We ran r2SCAN+U on Ni2(SO4)3 in R-3 and found that its largest spin moment within a sphere is 1.78 μB.
We ran r2SCAN+rVV10 shifted to the HSE06 gap on AgCuGa$_{2}$Te$_{2}$Se$_{2}$ in C2 and found that its refractive index at 589 nm (along b) is 3.45, its refractive index at 589 nm (at 3° from a) is 3.45 and its refractive index at 589 nm (nearly perpendicular to the ab plane) is 3.53.
When LaSbS$_{3}$ in P2$_{1}$/c is calculated with r2SCANh (remark: without LO-TO splitting), the top optical phonon is 367 cm-1.
When RuRhIn$_{2}$ in Fm$\bar{3}$m is calculated with r2SCAN, the energy of formation is -0.29 eV/atom.